Simulation summary

crystal & space group & case & method & result \\
\hline
S$_{2}$Se$_{4}$Zr$_{3}$ & No. 146 & [0001] axis strained by +2%, remaining dimensions unchanged & PET-OMat-S+D3(BJ) (machine-learned potential) & lowest q = 0 optical phonon frequency ν$_{opt}$ (minus sign if imaginary) 69.14 cm^-1 \\
Ba2Pd5P4 & Fmmm & - & r2SCAN meta-GGA & ω$_{p}$ 3.16 eV; RMS Fermi velocity 4.51 ×10⁵ m/s; ρλ 23.6 ×10⁻¹⁶ Ω m²; ħω_p,min 2.94 eV; Drude plasma energy (maximum over directions) 3.36 eV; ρ$_{0λ}$ along the best axis 22.3 ×10⁻¹⁶ Ω m² \\
Cu$_{2}$WS$_{4}$/HfNI van der Waals heterostructure & - & - & r²SCAN+rVV10 with HSE06 band edges & conduction band step from HfNI to Cu$_{2}$WS$_{4}$ -0.0154 eV \\
Ba$_{6}$PPt$_{2}$ & No. 12 & - & r²SCAN+rVV10 & ρλ along the worst axis 86.5 ×10⁻¹⁶ Ω m² \\